LuBiO$_4$ (space group P2$_1$/c) / r2SCAN (remark: elastically unstable) / density 9.48 g/cm³
amorphous Zn54Mg17In15W14 oxide / r2SCAN+rVV10 (remark: a learned potential made the glass) / density 6.019 g/cm³ / Young's modulus 95.479 GPa / mean coordination of the cations 4.794 / mean bond length 2.010 Å / formation energy -1.969 eV/atom
amorphous Si$_{0.6}$Y$_{0.4}$O$_{1.8}$ / r2SCAN+rVV10 (remark: a learned potential made the glass) / density 3.59 g/cm³
AlGe (space group P2$_1$/c) / r2SCAN / density 3.93 g/cm³ / energy above competing phases 35 meV/atom / cohesive energy 3.70 eV/atom
TiP (space group P63/mmc) / r2SCAN / density 4.23 g/cm³ / energy above competing phases -178 meV/atom / cohesive energy 5.35 eV/atom / states at Fermi level 0.39 per eV per atom [expt.: density = 4.08 g/cm³ (hexagonal, 298 K)]
amorphous ZnInSnO$_x$ (Zn:In:Sn = 65:25:10) / r2SCAN+rVV10 (remark: a learned potential made the glass) / density 6.188 g/cm³ / Young's modulus 103.783 GPa / mean coordination of the cations 4.763 / mean bond length 2.053 Å / formation energy -1.642 eV/atom
Nb$_{15}$VN$_{20}$ (space group Cm) / r2SCAN / density 7.12 g/cm³ / energy above competing phases 31 meV/atom / cohesive energy 6.69 eV/atom / states at Fermi level 0.18 per eV per atom
V$_7$W (space group R$\bar{3}$m) / r2SCAN / density 8.19 g/cm³ / energy above competing phases 9 meV/atom / cohesive energy 5.11 eV/atom / states at Fermi level 1.18 per eV per atom
Ba2Pt4AgSb3 (space group P-4m2) / r2SCAN / density 10.7 g/cm³
La$_2$NiP$_2$ (space group P6$_3$/mmc) / r2SCAN / density 5.89 g/cm³ / energy above competing phases 30 meV/atom / cohesive energy 5.32 eV/atom / states at Fermi level 0.27 per eV per atom
L12 CrNi$_3$ (space group Pm$\bar{3}$m) / r2SCAN / density 8.62 g/cm³
a-Ge₁₉Si₂₂As₇Se₅₂ (at.%) / r2SCAN+rVV10 (remark: a learned potential made the glass) / density 3.88 g/cm³
amorphous In$_{0.33}$Ga$_{0.26}$Sn$_{0.22}$Zn$_{0.19}$O$_{1.52}$ / r2SCAN+rVV10 (remark: a learned potential made the glass) / density 6.22 g/cm³
FeNi3Ge3As (space group Pm) / r2SCAN / density 8.11 g/cm³ / energy above competing phases 38 meV/atom / cohesive energy 4.33 eV/atom / states at Fermi level 0.29 per eV per atom
RuIr (space group P4/nmm) / r2SCAN / density 17.57 g/cm³ / energy above competing phases 54 meV/atom / cohesive energy 6.71 eV/atom / states at Fermi level 0.87 per eV per atom
Zn3Se2S (space group Cc) / r2SCAN / density 4.94 g/cm³ / energy above competing phases 5 meV/atom / cohesive energy 2.96 eV/atom
Ni$_{14}$O$_{15}$ (space group C2/m) / r2SCAN / density 6.65 g/cm³ / energy above competing phases 38 meV/atom / cohesive energy 4.84 eV/atom / states at Fermi level 0.45 per eV per atom
CaHgO$_2$ (space group C2/m) / r2SCAN+rVV10 / density 6.96 g/cm³ / energy above competing phases -91 meV/atom / cohesive energy 4.12 eV/atom
cubic perovskite YPd$_3$B / r2SCAN / density 8.81 g/cm³ / energy above competing phases 150 meV/atom / cohesive energy 5.15 eV/atom / states at Fermi level 0.47 per eV per atom
ordered PbSe$_{0.5}$Te$_{0.5}$ (space group P$\bar{3}$m1) / r2SCAN / density 6.500 g/cm³ / mean distance to the nearest neighbour 3.076 Å / lattice constant a 5.352 Å / lattice constant c 25.58 Å / mean distance from the Pb site to its 4 nearest neighbours 3.102 Å
amorphous Se$_{0.35}$Sb$_{0.28}$Si$_{0.27}$Te$_{0.1}$ / r2SCAN+rVV10 (remark: a learned potential made the glass) / density 4.423 g/cm³ / Young's modulus 23.637 GPa / mean coordination 2.840 / mean bond length 2.527 Å / formation energy -0.133 eV/atom
amorphous Ta$_{0.88}$Al$_{0.07}$Nb$_{0.05}$O$_{2.43}$ / r2SCAN+rVV10 (remark: a learned potential made the glass) / density 6.836 g/cm³ / Young's modulus 82.0 GPa / mean coordination of the cations 5.43 / mean bond length 1.938 Å / formation energy -3.01 eV/atom
amorphous Se$_{0.85}$Ge$_{0.15}$ / r2SCAN+rVV10 (remark: a learned potential made the glass) / density 4.24 g/cm³
amorphous Si$_{0.85}$Y$_{0.15}$O$_{1.93}$ / r2SCAN+rVV10 (remark: a learned potential made the glass) / density 2.72 g/cm³
Sr$_3$NiO$_5$ (space group P$\bar{1}$) / r2SCAN+U / density 5.36 g/cm³ / energy above competing phases 21 meV/atom
gamma′-V$_2$O$_5$ (space group Pnma) / r2SCAN / density 3.13 g/cm³ / cohesive energy 5.82 eV/atom [expt.: V2O5 (Pmmn): density = 3.34 g/cm³, cohesive energy = 5.68 eV per atom (atomization enthalpy at 298 K, from measured heats, thermochemical cycle)]
Li3MgAg6 (space group P4mm) / r2SCAN / density 6.99 g/cm³ / energy above competing phases 23 meV/atom / cohesive energy 2.50 eV/atom / states at Fermi level 0.29 per eV per atom
Tm$_3$S$_4$ (space group Cmmm) / r2SCAN+rVV10 / density 6.75 g/cm³ / energy above competing phases 4 meV/atom / states at Fermi level 0.21 per eV per atom
ScPS (space group P4/nmm) / r2SCAN / density 3.59 g/cm³
GeSb$_4$Se$_4$ (space group P$\bar{3}$m1) / r2SCAN+rVV10 / density 5.85 g/cm³ / energy above competing phases 37 meV/atom / cohesive energy 3.07 eV/atom / states at Fermi level 0.01 per eV per atom
AlSbSiO6 (space group P3) / r2SCAN+rVV10 / density 4.16 g/cm³ / energy above competing phases 84 meV/atom / cohesive energy 5.69 eV/atom
GdTa3O6 (space group P6322) / r2SCAN / density 10.23 g/cm³ / energy above competing phases 46 meV/atom / cohesive energy 7.43 eV/atom